Simulation summary

Compound & Space group & Method & Result \\
\hline
Ca2Al2O5 & Fmmm & r2SCAN & rms displacement at 298 K (O, a) 0.075 Å; rms displacement at 298 K (O, b) 0.080 Å; rms displacement at 298 K (O, c) 0.074 Å \\
SrCuScS3 & Cmcm & r2SCAN & rms displacement at 298 K (Sr, a) 0.082 Å; rms displacement at 298 K (Sr, b) 0.095 Å; rms displacement at 298 K (Sr, c) 0.140 Å; rms displacement at 298 K (Cu, a) 0.107 Å; rms displacement at 298 K (Cu, b) 0.105 Å; rms displacement at 298 K (Cu, c) 0.101 Å \\
Cu2InAlS4 & I-42m & r2SCAN & rms displacement at 298 K (Cu, c) 0.129 Å; rms displacement at 298 K (Cu, perpendicular to c) 0.125 Å; rms displacement at 298 K (In, c) 0.104 Å; rms displacement at 298 K (In, perpendicular to c) 0.097 Å; rms displacement at 298 K (Al, c) 0.091 Å; rms displacement at 298 K (Al, perpendicular to c) 0.090 Å \\
Li2ZnGeO4 & Pmn21 & r2SCAN & rms displacement at 298 K (Ge, a) 0.066 Å; rms displacement at 298 K (Ge, b) 0.070 Å; rms displacement at 298 K (Ge, c) 0.072 Å; rms displacement at 298 K (O, a) 0.081 Å; rms displacement at 298 K (O, b) 0.083 Å; rms displacement at 298 K (O, c) 0.085 Å \\
ZnScCrO4 & Imma & r2SCAN+U & rms displacement at 298 K (Zn, a) 0.069 Å; rms displacement at 298 K (Zn, b) 0.078 Å; rms displacement at 298 K (Zn, c) 0.072 Å; rms displacement at 298 K (Sc, a) 0.071 Å; rms displacement at 298 K (Sc, b) 0.059 Å; rms displacement at 298 K (Sc, c) 0.067 Å \\
TiSe3 & P2_1/m & r2SCAN+rVV10 & rms displacement at 298 K (Ti, a) 0.102 Å; rms displacement at 298 K (Ti, b) 0.075 Å; rms displacement at 298 K (Ti, c) 0.089 Å; rms displacement at 298 K (Se, a) 0.098 Å; rms displacement at 298 K (Se, b) 0.107 Å; rms displacement at 298 K (Se, c) 0.111 Å \\
LiBa2ReN4 & P2_1/m & r2SCAN & rms displacement at 298 K (Re, a) 0.072 Å; rms displacement at 298 K (Re, b) 0.065 Å; rms displacement at 298 K (Re, c) 0.079 Å; rms displacement at 298 K (N, a) 0.102 Å; rms displacement at 298 K (N, b) 0.102 Å; rms displacement at 298 K (N, c) 0.104 Å \\
Tl2SiS3 & P-1 & r2SCAN+rVV10 & rms displacement at 298 K (Tl, a) 0.204 Å; rms displacement at 298 K (Tl, b) 0.187 Å; rms displacement at 298 K (Tl, c) 0.180 Å; rms displacement at 298 K (Si, a) 0.149 Å; rms displacement at 298 K (Si, b) 0.131 Å; rms displacement at 298 K (Si, c) 0.123 Å \\
K2CuVS4 & Fddd & r2SCAN+rVV10 & rms displacement at 298 K (K, a) 0.160 Å; rms displacement at 298 K (K, b) 0.155 Å; rms displacement at 298 K (K, c) 0.149 Å; rms displacement at 298 K (Cu, a) 0.095 Å; rms displacement at 298 K (Cu, b) 0.140 Å; rms displacement at 298 K (Cu, c) 0.153 Å \\
Dy3NiAlS7 & P63 & r2SCAN & rms displacement at 298 K (S, c) 0.086 Å; rms displacement at 298 K (S, perpendicular to c) 0.088 Å \\
InGa3O6 & Cm & r2SCAN & rms displacement at 298 K (In, a) 0.073 Å; rms displacement at 298 K (In, b) 0.063 Å; rms displacement at 298 K (In, c) 0.068 Å; rms displacement at 298 K (Ga, a) 0.078 Å; rms displacement at 298 K (Ga, b) 0.067 Å; rms displacement at 298 K (Ga, c) 0.093 Å \\
MgGaON & Pca2_1 & r2SCAN & rms displacement at 298 K (O, a) 0.072 Å; rms displacement at 298 K (O, b) 0.069 Å; rms displacement at 298 K (O, c) 0.076 Å; rms displacement at 298 K (N, a) 0.066 Å; rms displacement at 298 K (N, b) 0.072 Å; rms displacement at 298 K (N, c) 0.065 Å \\
In2TeO6 & P321 & r2SCAN & rms displacement at 298 K (In, c) 0.066 Å; rms displacement at 298 K (In, perpendicular to c) 0.064 Å; rms displacement at 298 K (Te, c) 0.060 Å; rms displacement at 298 K (Te, perpendicular to c) 0.054 Å; rms displacement at 298 K (O, c) 0.083 Å; rms displacement at 298 K (O, perpendicular to c) 0.077 Å \\
BaSr3Zr4O12 & Pm & r2SCAN & rms displacement at 298 K (Zr, a) 0.058 Å; rms displacement at 298 K (Zr, b) 0.058 Å; rms displacement at 298 K (Zr, c) 0.058 Å; rms displacement at 298 K (O, a) 0.090 Å; rms displacement at 298 K (O, b) 0.093 Å; rms displacement at 298 K (O, c) 0.096 Å \\
orthorhombic perovskite CsCaI3 & - & r2SCAN+rVV10 & rms displacement at 298 K (Cs, a) 0.224 Å; rms displacement at 298 K (Cs, b) 0.193 Å; rms displacement at 298 K (Cs, c) 0.236 Å; rms displacement at 298 K (Ca, a) 0.137 Å; rms displacement at 298 K (Ca, b) 0.138 Å; rms displacement at 298 K (Ca, c) 0.146 Å \\
NiGe3P4 & I-42m & r2SCAN & rms displacement at 298 K (Ni, c) 0.077 Å; rms displacement at 298 K (Ni, perpendicular to c) 0.078 Å; rms displacement at 298 K (Ge, c) 0.078 Å; rms displacement at 298 K (Ge, perpendicular to c) 0.079 Å; rms displacement at 298 K (P, c) 0.078 Å; rms displacement at 298 K (P, perpendicular to c) 0.079 Å \\
Ni5Al3 & Cmmm & r2SCAN & rms displacement at 298 K (Ni, a) 0.071 Å; rms displacement at 298 K (Ni, b) 0.067 Å; rms displacement at 298 K (Ni, c) 0.067 Å; rms displacement at 298 K (Al, a) 0.074 Å; rms displacement at 298 K (Al, b) 0.069 Å; rms displacement at 298 K (Al, c) 0.066 Å \\
KNiAsO4 & R-3 & r2SCAN+U & rms displacement at 298 K (O, c) 0.093 Å; rms displacement at 298 K (O, perpendicular to c) 0.092 Å \\
CoSnTeO6 & P-31c & r2SCAN+U & rms displacement at 298 K (O, c) 0.079 Å; rms displacement at 298 K (O, perpendicular to c) 0.074 Å \\
MgCdTe2 & Pm & r2SCAN+rVV10 & rms displacement at 298 K (Mg, a) 0.160 Å; rms displacement at 298 K (Mg, b) 0.133 Å; rms displacement at 298 K (Mg, c) 0.173 Å; rms displacement at 298 K (Cd, a) 0.177 Å; rms displacement at 298 K (Cd, b) 0.150 Å; rms displacement at 298 K (Cd, c) 0.163 Å \\
Ba2Ca2BiSbO & I4mm & r2SCAN+rVV10 & rms displacement at 298 K (Sb, c) 0.097 Å; rms displacement at 298 K (Sb, perpendicular to c) 0.092 Å; rms displacement at 298 K (O, c) 0.125 Å; rms displacement at 298 K (O, perpendicular to c) 0.097 Å \\
La3FeGaS7 & P63 & r2SCAN & rms displacement at 298 K (S, c) 0.100 Å; rms displacement at 298 K (S, perpendicular to c) 0.098 Å \\
RbBaPS4 & Pnma & r2SCAN+rVV10 & rms displacement at 298 K (Rb, a) 0.229 Å; rms displacement at 298 K (Rb, b) 0.159 Å; rms displacement at 298 K (Rb, c) 0.184 Å; rms displacement at 298 K (Ba, a) 0.117 Å; rms displacement at 298 K (Ba, b) 0.128 Å; rms displacement at 298 K (Ba, c) 0.114 Å \\
La3CuSnS7 & P6_3 & r2SCAN & rms displacement at 298 K (S, c) 0.105 Å; rms displacement at 298 K (S, perpendicular to c) 0.094 Å \\
BaCd2Ge2 & I4/mmm & r2SCAN & rms displacement at 298 K (Ba, c) 0.118 Å; rms displacement at 298 K (Ba, perpendicular to c) 0.106 Å; rms displacement at 298 K (Cd, c) 0.117 Å; rms displacement at 298 K (Cd, perpendicular to c) 0.123 Å; rms displacement at 298 K (Ge, c) 0.099 Å; rms displacement at 298 K (Ge, perpendicular to c) 0.117 Å \\
Be2(AsO4)(OH)·2H2O & P21/c & r2SCAN+rVV10 & rms displacement at 298 K (As, a) 0.093 Å; rms displacement at 298 K (As, b) 0.085 Å; rms displacement at 298 K (As, c) 0.087 Å; rms displacement at 298 K (O, a) 0.123 Å; rms displacement at 298 K (O, b) 0.119 Å; rms displacement at 298 K (O, c) 0.127 Å \\
BiCoTeO6 & P-31c & r2SCAN+U & rms displacement at 298 K (O, c) 0.086 Å; rms displacement at 298 K (O, perpendicular to c) 0.078 Å \\
AgVP2Se6 & P1 & r2SCAN+rVV10 & rms displacement at 298 K (P, a) 0.094 Å; rms displacement at 298 K (P, b) 0.094 Å; rms displacement at 298 K (P, c) 0.112 Å; rms displacement at 298 K (Se, a) 0.109 Å; rms displacement at 298 K (Se, b) 0.109 Å; rms displacement at 298 K (Se, c) 0.123 Å \\
ZnGeF6 & P-31c & r2SCAN & rms displacement at 298 K (Zn, c) 0.083 Å; rms displacement at 298 K (Zn, perpendicular to c) 0.091 Å; rms displacement at 298 K (Ge, c) 0.071 Å; rms displacement at 298 K (Ge, perpendicular to c) 0.078 Å; rms displacement at 298 K (F, c) 0.103 Å; rms displacement at 298 K (F, perpendicular to c) 0.104 Å \\
C4H6CdO2S4 & C2/c & r2SCAN+rVV10 & rms displacement at 298 K (C, a) 0.138 Å; rms displacement at 298 K (C, b) 0.160 Å; rms displacement at 298 K (C, c) 0.142 Å; rms displacement at 298 K (O, a) 0.134 Å; rms displacement at 298 K (O, b) 0.170 Å; rms displacement at 298 K (O, c) 0.146 Å \\